{"compound": "BeF4H2Zn2", "space_group": "C2", "method": "DFT-r2SCAN", "unit cell volume [Å³]": 214.9, "number of atoms in the cell": 18, "volume per atom [Å³]": 11.94}
{"compound": "AlCu3S4", "space_group": "I-42m", "method": "DFT (LDA)", "conventional cell volume (Z = 2) [Å³]": 272.8}
{"compound": "NbSbTa2", "space_group": "P42/mmc", "method": "DFT-PBEsol", "unit cell volume [Å³]": 143.7, "number of atoms in the cell": 8, "volume per atom [Å³]": 17.97}
{"compound": "Ga2N3TiZr4", "space_group": "R3m", "method": "DFT-PBE", "volume of the conventional unit cell (hexagonal axes) [Å³]": 445.2, "number of formula units Z": 3}
{"compound": "H3Sb", "space_group": "Ama2", "method": "sX-LDA", "remark": "doubtful: it relaxed to a cell whose proportions differ from the given one's by over 8%", "cell volume (16 atoms) [Å³]": 253.9}
{"compound": "AlGaIn2P4", "space_group": "P-42m", "method": "DFT-PBEsol", "volume of the conventional unit cell [Å³]": 181.5, "number of formula units Z": 1}
{"compound": "CoCs6O5Zn", "space_group": "Cm", "method": "r2SCAN+U+rVV10", "volume of the conventional unit cell (26 atoms) [Å³]": 646.1, "volume per atom [Å³]": 24.85}
{"compound": "Ga5InIr4Pd2", "space_group": "I4/mmm", "method": "DFT-PBEsol", "cell volume V [Å³]": 347.6, "number of formula units Z": 2}
{"compound": "LuO4Ta", "space_group": "C2/m", "method": "DFT-r2SCAN", "cell volume [Å³]": 356.4, "number of atoms in the cell": 24}
{"compound": "beta-GaHO2", "space_group": "Pmn21", "method": "DFT-r2SCAN", "unit cell volume [Å³]": 63.04, "number of atoms in the cell": 8}
{"compound": "Si4TaTi2V", "space_group": "Pmmm", "method": "DFT-r2SCAN", "unit-cell volume [Å³]": 115.0, "number of formula units Z": 1}
{"compound": "Ag2Ni3SbO8", "space_group": "R-3m", "method": "CHGNet 0.3.0 (machine-learned potential)", "unit cell volume (hexagonal axes) [Å³]": 510.5, "number of formula units Z": 3}
{"compound": "Au4InSn", "space_group": "C2", "method": "DFT-PBEsol", "cell volume (12 atoms) [Å³]": 232.3}
{"compound": "MgY2Cu2", "space_group": "P4/mbm", "method": "r2SCAN+D3(BJ)", "volume of the unit cell (Z = 2) [Å³]": 210.8}
{"compound": "Si", "space_group": "Ia-3", "method": "SCC-DFTB (tight binding)", "volume of the unit cell [Å³]": 296.3, "number of atoms in the cell": 16}
{"compound": "MgNiP", "space_group": "P4/nmm", "method": "PET-OMat-S (machine-learned potential)", "conventional cell volume (Z = 2) [Å³]": 85.58}
{"compound": "Ag3PS4", "space_group": "Pmn21", "method": "PET-MAD-S 1.6 (machine-learned potential)", "cell volume V [Å³]": 340.6, "number of atoms in the cell": 16}
{"compound": "CsCl-type HfNi", "method": "DFT-HSE06", "conventional cell volume (Z = 1) [Å³]": 31.81}
{"compound": "GeSi", "space_group": "Cm", "method": "Tersoff (force field)", "volume of the unit cell (20 atoms) [Å³]": 425.4}
{"compound": "AlIRb2S2", "space_group": "C2/m", "method": "HSEsol", "conventional cell volume (24 atoms) [Å³]": 838.3, "volume per atom [Å³]": 34.93}
{"compound": "BePb2S2Se", "space_group": "P3m1", "method": "DFT-r2SCAN", "volume of the conventional unit cell (6 atoms) [Å³]": 162.9}
{"compound": "NbV5W4", "space_group": "P4/mmm", "method": "DFT (LDA)", "conventional cell volume (Z = 1) [Å³]": 140.9}
{"compound": "Zn4Sb2Te3", "space_group": "P21212", "method": "r2SCAN+rVV10", "volume of the conventional unit cell [Å³]": 1065, "number of atoms in the cell": 36}
{"compound": "zircon-type BO4Ta", "method": "rev-vdW-DF2", "unit cell volume (Z = 4) [Å³]": 214.8}
{"compound": "HfMn4W", "space_group": "P-3m1", "method": "DFT-r2SCAN", "unit-cell volume [Å³]": 154.7, "number of atoms in the cell": 12}
{"compound": "La2PBr2", "space_group": "P-3m1", "method": "r2SCAN+rVV10", "unit-cell volume (5 atoms) [Å³]": 157.2}
{"compound": "BFe", "space_group": "Cmcm", "method": "PET-OMat-S (machine-learned potential)", "cell volume [Å³]": 63.74, "number of atoms in the cell": 8}
{"compound": "ClI2In", "space_group": "I4/mmm", "method": "r2SCAN+rVV10", "unit cell volume [Å³]": 276.4, "number of atoms in the cell": 8, "volume per atom [Å³]": 34.55}
{"compound": "Ag2CdS2Se2Sn", "space_group": "Fmm2", "method": "DFT-r2SCAN", "unit cell volume (Z = 4) [Å³]": 839.3}
{"compound": "CoP2", "space_group": "P21/c", "method": "rVV10", "conventional cell volume [Å³]": 162.7, "number of atoms in the cell": 12}
{"compound": "Mo2SSe3", "space_group": "P-3m1", "method": "PBE+D3(BJ)", "unit cell volume [Å³]": 229.2, "number of formula units Z": 2}
{"compound": "Nb3PS3", "space_group": "P63/m", "method": "DFT-r2SCAN", "volume of the conventional unit cell [Å³]": 275.0, "number of atoms in the cell": 14}